Q: What does r2SCAN+rVV10 with HSE06 band edges give for a sulfur vacancy (V_S) in MgCd2Se2S (#36) (remark: further charges may be stable)?
A: The (2+/0) level relative to the valence band maximum is 1.11 eV and the (2+/0) level's depth below the conduction band minimum is 1.35 eV.

Q: What does r2SCAN+rVV10 with HSE06 band edges give for a film of cubic K (110) on orthorhombic Sc2Se3 (001) (remark: this method failed a lab check: a barrier's change between two metals on one substrate)?
A: The electron injection barrier is 0.17 eV and the hole injection barrier is 1.08 eV.

Q: What does r2SCAN give for MgYGaO4 (#74) (remark: doubtful)?
A: The hole conductivity effective mass (directional harmonic mean) is 1.511 mₑ.

Q: What does r2SCAN give for Ti3CrRh2 (#123)?
A: The unscreened Drude plasma energy is 3.86 eV, the minimum unscreened plasma energy over polarizations is 2.73 eV, the lowest-energy plasmon is 10.24 eV, the fraction of incident sunlight absorbed by an opaque specimen is 42 %, the VLT (10 nm film) is 22 % and the energy width ΔE of the hyperbolic window is 0.00 eV.

Task: estimate the r2SCAN result for BaIr2Ga2 (#70).
Answer: Im ε_inter at ħω = 3 eV 11 and Im ε_inter at ħω = 5 eV 5.0

Q: What does r2SCAN+rVV10 give for BaSr3S4 (#65)?
A: The Bader volume averaged over Ba sites is 26.2 Å3, the Bader volume averaged over Sr sites is 19.3 Å3 and the Bader volume averaged over S sites is 36.2 Å3.

Q: What does r2SCAN give for HfZrTi2P2 (#107)?
A: The EFG tensor eigenvalue Vzz for Hf is -15.5 ×10²¹ V/m², the asymmetry parameter of the electric field gradient at Hf is 0.00, the Hf quadrupolar coupling magnitude is 1261 MHz, the highest nuclear quadrupole resonance frequency of hafnium is 270 MHz, the EFG tensor eigenvalue Vzz for Zr is -5.91 ×10²¹ V/m² and the asymmetry parameter of the electric field gradient at Zr is 0.00.

Q: What does HSE06 give for Cs2TlCeSe4 (#10)?
A: The theoretical band gap is 0.66 eV.

Q: What does r2SCAN give for PdSO4 (P42/m)?
A: The conduction-band effective mass is 9.30 mₑ.

Task: estimate the PBEsol result for YFeCo (#74).
Answer: density of states N(E) averaged over approximately EF ± 0.2 eV 0.973 states/eV per atom, DOS spin polarization near EF -38.12 % and largest single-site spin moment (m_max) 2.084 μ_B

Q: What does PBEsol give for Ti2ReN4 (P4/nmm)?
A: The shear modulus is 142 GPa and the E-modulus is 361 GPa.

Task: estimate the r2SCAN + spin-orbit coupling result for mobile electrons in HgCd7Te8 (#216) (remark: The undoped crystal's own electrons and holes change the coefficient by 10 μV/K or more up to 10¹⁸ per cm³ at 900 K, and the second set's often at heavier doping and lower temperature too. Those values hang on the gap, and on giving electrons and holes the same relaxation time. r2SCAN usually makes a gap too narrow. HSE06 gives these bands a gap of 1.00 eV).
Answer: Seebeck coefficient α for a doping density of 1e+18/cm³ at 900 K -302 uV/K and Seebeck coefficient α for a doping density of 1e+19/cm³ at 900 K -152 uV/K

Task: estimate the r2SCAN result for LaAsO3 (#14).
Answer: wavenumber ν̃ of the most intense IR line 627 cm^-1, integrated molar absorption coefficient of the strongest IR band 864 km/mol, total infrared intensity 4019 km/mol and ωLO,max 801 cm^-1

Task: estimate the r2SCAN+rVV10 result for trigonal Ge2Sb2Te5 (0001) with a monoclinic Co2Al9 (101) overlayer.
Answer: d_min (film–substrate) 2.42 Å

Task: estimate the HSE06 result for PdNF (#2).
Answer: theoretical Eg^dir 0.82 eV, theoretical band-gap energy (incl. SOC) 0.58 eV and theoretical direct gap Eg,dir with spin-orbit coupling included 0.84 eV

Q: What does r2SCAN+rVV10 give for Ba2Pd4Bi3Sb (#115)?
A: The mean Bader charge on barium atoms is 1.29 e, the mean Bader charge on palladium atoms is -0.61 e, the mean Bader charge on bismuth atoms is -0.01 e and the mean Bader charge on antimony atoms is -0.12 e.